Calculated properties

## TiCo2P2 in No. 139
MACE-MPA-0 (machine-learned potential) results
cell volume (Z = 2): 119.4 Å³

## InAl2As3 in No. 156
PET-OMat-S (machine-learned potential) results
cell volume (Z = 1): 152.7 Å³
volume per atom: 25.45 Å³

## Li4SeS in No. 123
DFT (PBEsol) results
cell volume: 97.60 Å³
number of formula units Z: 1

## Th3Ni6H in No. 155
r2SCAN meta-GGA results
cell volume (hexagonal axes): 494.4 Å³
number of formula units Z: 3

## ZB gallium monoarsenide
DFT (PBEsol) results
cell volume (8 atoms): 181.7 Å³
volume per atom: 22.71 Å³

## La4CoBiSb in Cmcm
r2SCAN+rVV10 results
cell volume (28 atoms): 873.3 Å³

## LaLu3N2Se2F2 in No. 8
PET-MAD-S 1.6 (machine-learned potential) results
cell volume (20 atoms): 378.2 Å³

## PtZn2Ga in No. 123
PET-MAD-S 1.6 (machine-learned potential) results
cell volume (4 atoms): 58.79 Å³

## WMo in Cmmm
PET-MAD-S 1.6 (machine-learned potential) results
cell volume (4 atoms): 63.46 Å³
volume per atom: 15.87 Å³

## Na4OBr2 in No. 139
DFT (PBE) results
cell volume: 315.7 Å³
number of atoms in the cell: 14

## TaNbN2 in No. 174
DFT (PBEsol) results
cell volume: 134.8 Å³
number of formula units Z: 3

## CsRbCaClI3 in No. 44
r2SCAN meta-GGA results
cell volume (Z = 2): 633.1 Å³

## Ca2YOsO6 in No. 14
r2SCAN meta-GGA results
cell volume (20 atoms): 256.6 Å³

## 2H-SiC in P63mc
DFT (PBE) results
cell volume (4 atoms): 42.00 Å³

## WVRu6 in No. 187
HSE06 hybrid DFT results
cell volume (Z = 1): 108.2 Å³

## Tl4HgTe3 in No. 140
r2SCAN+rVV10 results
cell volume: 981.1 Å³
number of atoms in the cell: 32

## FeCo2Ni in No. 65
MACE-MPA-0 (machine-learned potential) results
cell volume (8 atoms): 89.55 Å³

## TiPtPb in No. 216
vdW-DF3-opt2 results
cell volume: 248.5 Å³
number of formula units Z: 4

## InGa4P2Sb3 in No. 160
DFT (PBEsol) results
cell volume (hexagonal axes): 784.6 Å³
number of formula units Z: 3

## rock salt NaCl in No. 225
DFT (PBE) results
cell volume: 184.5 Å³
number of formula units Z: 4

## Ba3PdAg in No. 63
r2SCAN meta-GGA results
cell volume (20 atoms): 811.6 Å³

## La3ScO6 in No. 156
DFT (PBEsol) results
cell volume: 147.3 Å³
number of atoms in the cell: 10

## BeCd2Zn5S8 in No. 160
HSE06 hybrid DFT results
cell volume (hexagonal axes): 986.1 Å³
number of formula units Z: 3
volume per atom: 20.54 Å³

## AuHf4Te8 in No. 156
r2SCAN meta-GGA results
cell volume: 406.2 Å³
number of formula units Z: 1